We ran r2SCAN+rVV10 on monoclinic Br2Cl2SeTl6 [C2/m, No. 12] and found that its DOS-weighted average of E − E_VBM over occupied Br 4p states is -2.57 eV, its Cl 3p orbital occupancy per atom is 5.4 and its DOS-weighted average of E − E_VBM over occupied Cl 3p states is -2.98 eV. When hexagonal NbTe2 [P6_3/mmc, No. 194] is calculated with r2SCAN+rVV10, the interband imaginary permittivity ε″ at 0.5 eV is 4.1, the interband imaginary permittivity ε″ at 0.75 eV is 11, the interband imaginary permittivity ε″ at 1 eV is 7.2, the interband imaginary permittivity ε″ at 1.25 eV is 7.6, the interband imaginary permittivity ε″ at 1.5 eV is 7.2 and the interband imaginary permittivity ε″ at 2 eV is 7.8. We ran r2SCAN shifted to the HSE06 gap on monoclinic Na2O6Sc2Tc [C2/m, No. 12] and found that its refractive index at 589 nm normal to the ab plane is 1.84, its refractive index along the a axis at 589 nm is 2.03 and its n_b(589 nm) is 2.05. We ran r2SCAN meta-GGA on orthorhombic La3Pd2Zn9 [Immm, No. 71] and found that its bulk modulus B_0 is 79 GPa. When tetragonal Fe3MoNi12 [P4/mmm, No. 123] is calculated with r2SCAN meta-GGA, the total magnetic moment per atom is 1.03 μB/atom. We ran r2SCAN+rVV10 on HoMg(100) on CaGe2O5(010) and found that its minimum interfacial distance is 2.09 Å and its interface dipole potential step ΔV is -1.44 eV. We ran HSE06 hybrid DFT on chalcopyrite BeN2Si and found that its calculated energy band gap is 4.87 eV. When tetragonal Ag2CdGeTe4 [I-4, No. 82] is calculated with r2SCAN+rVV10 shifted to the HSE06 gap, the calculated absorption edge offset above E_g is 0.07 eV, the direct-transition absorption onset at α = 10 × 10⁴ cm⁻¹ is 1.62 eV, the optical absorption coefficient for vertical transitions at a wavelength of 589 nm is 28 per μm and the ideal solar cell efficiency η (thickness L = 0.5 μm, direct absorption) is 25.2 %. We ran r2SCAN meta-GGA on triclinic MnO4Ta [P-1, No. 2] and found that its Λ_50 at 300 K (phonon BTE, r2SCAN) is 48.8 nm and its four-phonon contribution to the total scattering rate of heat-carrying phonons at 300 K (BTE, r2SCAN) is 4.6 %. When the neutral gallium vacancy (VGa) (site 4 of 4) in monoclinic AlGa2P3 [Pm, No. 6] (24-atom host supercell, chemical potentials taken from the elemental phases) is calculated with mBEEF (remark: doubtful: it includes the strain energy of another functional's geometry), the energy of formation is 4.77 eV. We ran r2SCAN meta-GGA on tetragonal B4Ir4Mg [P4_2/n, No. 86] and found that its G is 64.3 GPa, its E is 177 GPa, its Poisson's ratio is 0.37, its D_calc is 12.2 g cm⁻³, its modulus of hydrostatic compression is 221 GPa and its Ranganathan–Ostoja-Starzewski anisotropy index is 1.0. We ran HSE06 hybrid DFT on bøgvadite (Al4Ba2F20Na2Sr) and found that its calculated energy band gap is 9.65 eV. When tetragonal IrPt [I4_1/amd, No. 141] is calculated with DFT-LDA, the DOS within ~0.2 eV of E_F is 1.140 states/eV per atom and the Fermi velocity averaged over the Fermi surface is 4.568 10⁵ m/s. When tetragonal Ni2PtRh [I-4m2, No. 119] is calculated with r2SCAN meta-GGA, the volume-specific absorption cross-section σ_abs/V of a small sphere in H₂O (400–700 nm) is 11 μm²/μm³ and the volume-specific absorption cross-section σ_abs/V of a small sphere in H₂O (700–1350 nm) is 2.7 μm²/μm³. We ran r2SCAN+rVV10 on Rb5GaBr6 [C2/m] and found that its DOS-weighted average of E − E_VBM over occupied Br 4p states is -1.35 eV. We ran r2SCAN meta-GGA on monoclinic Na4O8Pd3Zn [C2/m, No. 12] and found that its zz component of the Zn electric-field-gradient tensor in its principal axis system is 13.7 ×10²¹ V/m², its (V_xx − V_yy)/V_zz at the Zn site is 0.14, its magnitude of the Zn quadrupole coupling constant is 40.3 MHz and its highest Zn NQR frequency is 12.0 MHz. We ran r2SCAN+rVV10 with HSE06 band edges on a vertical WS2/PdS2 heterostructure of monolayers and found that its ΔE_c (WS2 relative to PdS2) is 0.202 eV. When monoclinic Br6Cu2K2Pb [C2/m, No. 12] is calculated with r2SCAN+rVV10, the DOS-weighted average of E − E_VBM over occupied Cu 3d states is -0.95 eV, the Br 4p orbital occupancy per atom is 5.6 and the DOS-weighted average of E − E_VBM over occupied Br 4p states is -3.03 eV. When Sr(OH)Cl·4H2O [P-1] is calculated with r2SCAN+rVV10, the O 2p orbital occupancy per atom is 5.1, the DOS-weighted average of E − E_VBM over occupied O 2p states is -3.01 eV, the H 1s orbital occupancy per atom is 0.4, the DOS-weighted average of E − E_VBM over occupied H 1s states is -6.03 eV, the Cl 3p orbital occupancy per atom is 5.7 and the DOS-weighted average of E − E_VBM over occupied Cl 3p states is -0.48 eV. We ran r2SCAN meta-GGA on trigonal Co5Pt2Rh [P3m1, No. 156] (remark: doubtful) and found that its largest atomic spin magnetic moment is 2.041 μB. When cubic EuPd3 (111) [Pm-3m, No. 221] (9.5-Å-thick slab) is calculated with HSE06 hybrid DFT (remark: doubtful: it includes the strain energy of another functional's geometry), the γ_surf is 0.93 J/m^2. We ran r2SCAN meta-GGA on rhombohedral AlIn4Mg2Sr [R-3m, No. 166] and found that its average Sr Bader charge is 1.35 e, its average Mg Bader charge is 1.35 e, its average In Bader charge is -1.05 e and its average Al Bader charge is 0.16 e. We ran r2SCAN meta-GGA on tetragonal Cu4Ge [I4/m, No. 87] and found that its V/N is 12.2 Å^3/atom. We ran r2SCAN+U on monoclinic FMn4O7 [P2_1, No. 4] and found that its zz component of the F electric-field-gradient tensor in its principal axis system is 10.7 ×10²¹ V/m² and its (V_xx − V_yy)/V_zz at the F site is 0.81.